Within TASK, Li₂MnSiTe₄ in I-42m, no. 121 (remark: another spin order may be lower) is found to have a total magnetic moment per formula unit of 5.00 μB. NASICON-type MnTi₄P₆O₂₄ was studied in r2SCAN (remark: the magnetic order is undecided), where its total magnetic moment equals 5.00 μB per formula unit. ZrTiCr2Ge2 in I4mm was studied in r2SCAN, where its magnetic moment per formula unit equals 0.00 μB. ScMnLiF₆ in P-31c, no. 163 was studied in r2SCAN+U, where its total magnetic moment per formula unit equals 0.00 μB. Within MS1, Co₃Re in P6₃/mmc, no. 194 (remark: another spin order may be lower) is found to have a magnetic moment of 2.79 μB/formula unit. SnPbEuLi₅ in P4/mmm, no. 123 was studied in r2SCAN, where its net magnetic moment equals 0.00 μB/formula unit. Within rev-vdW-DF2, Sn₂Cu₂U in P4/nmm, no. 129 (remark: other calculations of this phase find no net moment) is found to have a net magnetic moment of 2.61 μB/formula unit. Within r2SCAN, Hf3Si7 in Cmcm is found to have a total spin moment per formula unit of 0.00 μB. Cr₃K₂F₉ in Cm, no. 8 was studied in r2SCAN+U, where its net moment per formula unit equals 11.00 μB. Within r2SCAN, Hf₃YN₄ in R-3m, no. 166 is found to have a magnetic moment of 0.00 μB per formula unit. Within HSE12s, Fe₁₀PtMn in P1, no. 1 (remark: doubtful: this method may have relaxed the cell to another structure than the given one; another spin order may be lower) is found to have a total spin moment per formula unit of 37.08 μB. Ag3Au2Cd in P-62m was studied in r2SCAN, where its magnetic moment per formula unit equals 0.00 μB. Within r2SCAN+U+rVV10, rhombohedral BiFeO3 in R3c is found to have a total spin moment of 0.00 μB per formula unit. Within r2SCAN, Fe3Al2 in Fdd2 is found to have a net magnetic moment of 7.05 μB per formula unit. NaC₆ in P6/mmm, no. 191 was studied in r2SCAN, where its magnetic moment per formula unit equals 0.00 μB. Within PBEsol, Np2Rh2Zn in P4/mbm (remark: another spin order may be lower) is found to have a magnetic moment of 6.94 μB per formula unit.